Simulation summary

Within r²SCAN+U, Hg2NpBr4 (P-1) is found to have a mean atoms-in-molecules (AIM) basin volume for Hg of 32.3 Å3, a mean atoms-in-molecules (AIM) basin volume for Np of 22.1 Å3 and a mean atoms-in-molecules (AIM) basin volume for Br of 37.2 Å3.

MgIn2Sn (P4mm) was studied in r2SCAN meta-GGA, where its mean atoms-in-molecules (AIM) basin volume for Mg equals 8.2 Å3, its mean atoms-in-molecules (AIM) basin volume for In equals 29.0 Å3 and its mean atoms-in-molecules (AIM) basin volume for Sn equals 33.9 Å3.

Within r2SCAN meta-GGA, SrSc(PO4)2 (C2/m) is found to have a mean atoms-in-molecules (AIM) basin volume for Sr of 17.6 Å3, a mean atoms-in-molecules (AIM) basin volume for Sc of 8.3 Å3, a mean atoms-in-molecules (AIM) basin volume for P of 2.8 Å3 and a mean atoms-in-molecules (AIM) basin volume for O of 16.6 Å3.

Within r2SCAN meta-GGA, La2TiP2N6 (R-3m) is found to have a mean atoms-in-molecules (AIM) basin volume for La of 19.1 Å3, a mean atoms-in-molecules (AIM) basin volume for Ti of 7.1 Å3, a mean atoms-in-molecules (AIM) basin volume for P of 5.2 Å3 and a mean atoms-in-molecules (AIM) basin volume for N of 14.0 Å3.

HfTi3As2P2 (P3m1) was studied in r2SCAN meta-GGA, where its mean atoms-in-molecules (AIM) basin volume for Hf equals 13.3 Å3, its mean atoms-in-molecules (AIM) basin volume for Ti equals 10.0 Å3, its mean atoms-in-molecules (AIM) basin volume for As equals 24.1 Å3 and its mean atoms-in-molecules (AIM) basin volume for P equals 21.7 Å3.

Within r2SCAN meta-GGA, LaCoSi2 (Cmcm) is found to have a mean atoms-in-molecules (AIM) basin volume for La of 20.4 Å3, a mean atoms-in-molecules (AIM) basin volume for Co of 14.7 Å3 and a mean atoms-in-molecules (AIM) basin volume for Si of 18.4 Å3.

CsAgTe2 (C2/m) was studied in r²SCAN+rVV10, where its mean atoms-in-molecules (AIM) basin volume for Cs equals 38.1 Å3, its mean atoms-in-molecules (AIM) basin volume for Ag equals 23.1 Å3 and its mean atoms-in-molecules (AIM) basin volume for Te equals 42.3 Å3.

Within r²SCAN+U+rVV10, Cs2KMoBr6 (Fm-3m) is found to have a mean atoms-in-molecules (AIM) basin volume for Cs of 42.1 Å3, a mean atoms-in-molecules (AIM) basin volume for K of 19.1 Å3, a mean atoms-in-molecules (AIM) basin volume for Mo of 15.0 Å3 and a mean atoms-in-molecules (AIM) basin volume for Br of 40.4 Å3.

BaPdGe3 (Cmcm) was studied in r2SCAN meta-GGA, where its mean atoms-in-molecules (AIM) basin volume for Ba equals 24.9 Å3, its mean atoms-in-molecules (AIM) basin volume for Pd equals 21.7 Å3 and its mean atoms-in-molecules (AIM) basin volume for Ge equals 20.8 Å3.

Within r²SCAN+rVV10, C13H18N6O (P-1) is found to have a mean atoms-in-molecules (AIM) basin volume for C of 8.6 Å3, a mean atoms-in-molecules (AIM) basin volume for H of 5.9 Å3, a mean atoms-in-molecules (AIM) basin volume for O of 16.0 Å3 and a mean atoms-in-molecules (AIM) basin volume for N of 14.2 Å3.

Within r2SCAN meta-GGA, La4Ni3RuSi4 (P-4m2) is found to have a mean atoms-in-molecules (AIM) basin volume for La of 25.5 Å3, a mean atoms-in-molecules (AIM) basin volume for Ni of 13.7 Å3, a mean atoms-in-molecules (AIM) basin volume for Ru of 18.9 Å3 and a mean atoms-in-molecules (AIM) basin volume for Si of 21.0 Å3.

Fr2ZnGe (Cmcm) was studied in r2SCAN meta-GGA, where its mean atoms-in-molecules (AIM) basin volume for Fr equals 45.7 Å3, its mean atoms-in-molecules (AIM) basin volume for Zn equals 28.5 Å3 and its mean atoms-in-molecules (AIM) basin volume for Ge equals 43.5 Å3.

CaSc4Au5 (P4/mmm) was studied in r2SCAN meta-GGA, where its mean atoms-in-molecules (AIM) basin volume for Ca equals 13.9 Å3, its mean atoms-in-molecules (AIM) basin volume for Sc equals 10.9 Å3 and its mean atoms-in-molecules (AIM) basin volume for Au equals 28.7 Å3.

Ca3Ni2Zn2P4 (P-3m1) was studied in r2SCAN meta-GGA, where its mean atoms-in-molecules (AIM) basin volume for Ca equals 13.3 Å3, its mean atoms-in-molecules (AIM) basin volume for Ni equals 16.6 Å3, its mean atoms-in-molecules (AIM) basin volume for Zn equals 13.4 Å3 and its mean atoms-in-molecules (AIM) basin volume for P equals 25.1 Å3.

Within r2SCAN meta-GGA, SrRu3O12 (R3c) is found to have a mean atoms-in-molecules (AIM) basin volume for Sr of 16.2 Å3, a mean atoms-in-molecules (AIM) basin volume for Ru of 12.1 Å3 and a mean atoms-in-molecules (AIM) basin volume for O of 18.5 Å3.

Within r2SCAN meta-GGA, CuS2 (R-3m) is found to have a mean atoms-in-molecules (AIM) basin volume for Cu of 11.1 Å3 and a mean atoms-in-molecules (AIM) basin volume for S of 20.2 Å3.

Within r2SCAN meta-GGA, NaBa2TcH6 (Fm-3m) is found to have a mean atoms-in-molecules (AIM) basin volume for Na of 8.9 Å3, a mean atoms-in-molecules (AIM) basin volume for Ba of 26.0 Å3, a mean atoms-in-molecules (AIM) basin volume for Tc of 18.6 Å3 and a mean atoms-in-molecules (AIM) basin volume for H of 9.4 Å3.

Within r²SCAN+U, Cu3Mn3O8 (P4_32_12) is found to have a mean atoms-in-molecules (AIM) basin volume for Cu of 11.2 Å3, a mean atoms-in-molecules (AIM) basin volume for Mn of 6.8 Å3 and a mean atoms-in-molecules (AIM) basin volume for O of 11.1 Å3.

Sr4Pt4Si (P4_2/n) was studied in r2SCAN meta-GGA, where its mean atoms-in-molecules (AIM) basin volume for Sr equals 20.5 Å3, its mean atoms-in-molecules (AIM) basin volume for Pt equals 35.2 Å3 and its mean atoms-in-molecules (AIM) basin volume for Si equals 11.3 Å3.

Within r2SCAN meta-GGA, Ca2NiRhSn4 (Amm2) is found to have a mean atoms-in-molecules (AIM) basin volume for Ca of 14.2 Å3, a mean atoms-in-molecules (AIM) basin volume for Ni of 17.6 Å3, a mean atoms-in-molecules (AIM) basin volume for Rh of 23.0 Å3 and a mean atoms-in-molecules (AIM) basin volume for Sn of 26.6 Å3.

Ba2Pt4Ge3As (P-4m2) was studied in r2SCAN meta-GGA, where its mean atoms-in-molecules (AIM) basin volume for Ba equals 23.5 Å3, its mean atoms-in-molecules (AIM) basin volume for Pt equals 23.5 Å3, its mean atoms-in-molecules (AIM) basin volume for Ge equals 16.8 Å3 and its mean atoms-in-molecules (AIM) basin volume for As equals 18.3 Å3.

Within r2SCAN meta-GGA, Sr2MgNi4Ge3 (P-4m2) is found to have a mean atoms-in-molecules (AIM) basin volume for Sr of 17.5 Å3, a mean atoms-in-molecules (AIM) basin volume for Mg of 6.7 Å3, a mean atoms-in-molecules (AIM) basin volume for Ni of 17.9 Å3 and a mean atoms-in-molecules (AIM) basin volume for Ge of 21.1 Å3.

Within r2SCAN meta-GGA, HfZrAl2 (Amm2) is found to have a mean atoms-in-molecules (AIM) basin volume for Hf of 18.4 Å3, a mean atoms-in-molecules (AIM) basin volume for Zr of 17.2 Å3 and a mean atoms-in-molecules (AIM) basin volume for Al of 20.6 Å3.

Within r²SCAN+U, La3CeO6 (R-3) is found to have a mean atoms-in-molecules (AIM) basin volume for La of 20.3 Å3, a mean atoms-in-molecules (AIM) basin volume for Ce of 18.3 Å3 and a mean atoms-in-molecules (AIM) basin volume for O of 17.2 Å3.